Computed values

PET-MAD-S 1.6 (machine-learned potential) predicts that Nb$_2$Ge [I4/mcm, #140] has a Hill shear modulus of 85.27 GPa, a Young's modulus E in the Hill approximation of 217.5 GPa, a c$_{11}$ of 262.8 GPa, a c$_{12}$ of 110.5 GPa, a c$_{13}$ of 113.9 GPa and a c$_{33}$ of 249.2 GPa.